DFT results

K3F2Br in No. 71 by DFT-LDA => unit cell volume (12 atoms) 276.8 Å³, volume per atom 23.07 Å³
RbAuH2 in No. 166 by PET-MAD-S 1.6 (machine-learned potential) (remark: doubtful: it relaxed to a cell whose proportions differ from the given one's by over 8%) => unit cell volume (hexagonal axes) 286.2 Å³, number of formula units Z 3
CrNi2Rh in No. 123 by OFR2 => unit cell volume 46.38 Å³, number of formula units Z 1, volume per atom 11.60 Å³
Ba5Ta2Nb2O15 in No. 156 by GGA-PBEsol => unit cell volume (Z = 1) 338.1 Å³, volume per atom 14.09 Å³
Sn3N4 in P31c by PET-OMat-S (machine-learned potential) => unit cell volume 486.8 Å³, number of formula units Z 4
C14 TiMn2 by PET-OMat-S (machine-learned potential) => unit cell volume 151.1 Å³, number of atoms in the cell 12, volume per atom 12.59 Å³
NdThOs3Si3 in No. 129 by r²SCAN => unit cell volume 297.6 Å³, number of formula units Z 2
VSCl in No. 12 by rVV10 => unit cell volume (12 atoms) 227.6 Å³, volume per atom 18.97 Å³
W2Si3As3Se4 in No. 174 by r2SCAN+D4 => unit cell volume 548.2 Å³, number of formula units Z 2, volume per atom 22.84 Å³
Hf3WO8 in Pmmm by CHGNet 0.3.0 (machine-learned potential) => unit cell volume 131.5 Å³, number of atoms in the cell 12
MgZr2Sn in I4/mmm by DFT-LDA => unit cell volume 163.0 Å³, number of atoms in the cell 8
Mn3HgSe2Te2 in No. 156 by r²SCAN (remark: not the ground state) => unit cell volume 237.6 Å³, number of formula units Z 1, volume per atom 29.70 Å³
YTl in No. 166 by GGA-PBEsol => unit cell volume (hexagonal axes, 6 atoms) 156.6 Å³
PdAu3Al4 in No. 9 by PET-OMat-S (machine-learned potential) => unit cell volume (Z = 4) 545.7 Å³
Hf9GeSi4 in No. 140 by r²SCAN => unit cell volume 1042 Å³, number of atoms in the cell 56
HgPt3O4 in Cmmm by r²SCAN => unit cell volume (16 atoms) 223.2 Å³, volume per atom 13.95 Å³
1T-palladium diselenide by r2SCAN+rVV10 => unit cell volume (3 atoms) 59.83 Å³
CuTaO3 in No. 12 by r²SCAN => unit cell volume 581.2 Å³, number of atoms in the cell 40
CsCl-type HfCo by r²SCAN => unit cell volume 31.60 Å³, number of formula units Z 1
ordered PbHf0.5Ti0.5O3 in No. 99 by PBEsol+U => unit cell volume (10 atoms) 133.9 Å³
Mg3SiN in No. 221 by r2SCAN+rVV10 => unit cell volume 74.85 Å³, number of atoms in the cell 5
Ag2SiO3 (silver metasilicate) in No. 63 by GGA-PBE => unit cell volume (Z = 4) 354.3 Å³
colquiriite lithium calcium hexafluoroaluminate by revPBE+D3 => unit cell volume (Z = 2) 215.8 Å³
Li3IrF6 in No. 146 by r²SCAN => unit cell volume (hexagonal axes, 30 atoms) 303.9 Å³